Simulation summary

Compound & Space group & Functional & Magnetic moment [μB per formula unit] \\
\hline
VAg$_{2}$F$_{8}$ & C2/m & r²SCAN+rVV10 & 1.00 \\